First-principles data

crystal; symmetry; theory; unsigned on-site spin magnetic moment (Fe, w/ SOC) [μB]
Hf3Mn7Fe2; R-3m; DFT-r2SCAN; 1.90